Computed values

* monoclinic ordered In4SbAs0.5P1.5 in Pm: DFT-PBEsol conventional cell volume 333.4 Å³, number of atoms in the cell 14, volume per atom 23.81 Å³
* orthorhombic FeMnNi3 in Imm2: PET-OMat-S (machine-learned potential) unit cell volume 114.5 Å³, number of atoms in the cell 10
* ZrTaN3 in R-3: HSE06+D3 conventional cell volume (hexagonal axes, Z = 6) 354.0 Å³
* orthorhombic Y2MnFe2 in Pmmn: DFT (r2SCAN) cell volume V (10 atoms) 198.6 Å³, volume per atom 19.86 Å³
* rhombohedral YRh4Sn3 in R-3m: DFT (r2SCAN) cell volume V (hexagonal axes) 429.4 Å³, number of formula units Z 3
* monoclinic manganic phosphate (MnPO4) in P2_1/c: r²SCAN+U+rVV10 cell volume V 324.5 Å³, number of atoms in the cell 24, volume per atom 13.52 Å³
* monoclinic HfSnS4 in Pc: DFT-PBEsol unit cell volume (12 atoms) 238.0 Å³
* orthorhombic AuIn4 in Ccce: PET-OMAD-S (machine-learned potential) volume of the unit cell 481.7 Å³, number of atoms in the cell 20, volume per atom 24.09 Å³
* cubic HfZr3N4 in Pm-3m: SevenNet-0 (machine-learned potential) volume of the unit cell 97.20 Å³, number of formula units Z 1
* PtGa2SiS6 in C2/m: r²SCAN+rVV10 unit-cell volume 784.8 Å³, number of atoms in the cell 40
* Cs3Cd7 in Cmmm: DFT (r2SCAN) volume of the unit cell (Z = 2) 739.6 Å³
* SrNiSe3 in P63mc: AM05 (remark: doubtful) cell volume (Z = 2) 218.1 Å³, volume per atom 21.81 Å³